Calculated properties

tetragonal NbO [I-4m2, No. 119] by PBEsol+DMFT → electronic heat capacity coefficient γ 3.866 mJ/(mol K²) [measured: NbO (ordered defect NaCl, Pm-3m): Sommerfeld coefficient 2.48 mJ/(mol K²)]
monoclinic MnSbZn [P21/m, No. 11] by DFT-r2SCAN → energy above hull 38 meV/atom, states at Fermi level 0.40 per eV per atom, unenhanced Sommerfeld coefficient 2.82 mJ/(mol K²), density 7.09 g/cm³, formation energy with spin-orbit coupling -0.124 eV/atom [measured: MnSbZn (ZrSiSe type, P4/nmm): density 7.11 g/cm³ (refined occupancies Mn 0.889, Zn 0.942, X-ray diffraction)]
monoclinic CoGe3Sc2 [Cm, No. 8] by DFT-r2SCAN → energy above hull 91 meV/atom, cohesive energy 4.63 eV/atom, states at Fermi level 0.48 per eV per atom, unenhanced Sommerfeld coefficient 6.78 mJ/(mol K²), density 6.08 g/cm³
orthorhombic Ni2Sc5 [Ibam, No. 72] by DFT-r2SCAN → energy above hull 36 meV/atom, cohesive energy 4.46 eV/atom, states at Fermi level 0.89 per eV per atom, unenhanced Sommerfeld coefficient 14.77 mJ/(mol K²), density 4.20 g/cm³
tetragonal Ho4PdZn3 [P4/mmm, No. 123] by r2SCAN, harmonic → vibrational entropy at 298 K by r2SCAN 367.2 J/(mol K), highest phonon at Γ without the LO shift by r2SCAN 138 cm⁻¹, most imaginary phonon (negative, or 0 if there is none) by r2SCAN 0 cm⁻¹, lowest optical phonon at Γ (negative if imaginary) by r2SCAN 45 cm⁻¹, mean phonon frequency by r2SCAN 97 cm⁻¹, zero-point energy by r2SCAN 18.0 meV per atom
tetragonal Ge3La2Pt4Zr [P-4m2, No. 115] by DFT-r2SCAN → energy above hull 99 meV/atom, cohesive energy 5.84 eV/atom, states at Fermi level 0.62 per eV per atom, unenhanced Sommerfeld coefficient 14.6 mJ/(mol K²), density 11.21 g/cm³, formation energy with spin-orbit coupling -1.039 eV/atom
tetragonal Mn2O7RaSm2 [I4/mmm, No. 139] by r2SCAN+U → energy above hull 28 meV/atom, states at Fermi level 0.08 per eV per atom, unenhanced Sommerfeld coefficient 2.2 mJ/(mol K²), density 7.90 g/cm³, net moment without 4f moments 8 μB per formula unit, formation energy with spin-orbit coupling -2.945 eV/atom
Rh5GaSn2 [Pbam] by DFT-r2SCAN → energy above hull 6 meV/atom, cohesive energy 5.03 eV/atom, states at Fermi level 0.69 per eV per atom, unenhanced Sommerfeld coefficient 12.96 mJ/(mol K²), density 11.22 g/cm³, formation energy with spin-orbit coupling -0.452 eV/atom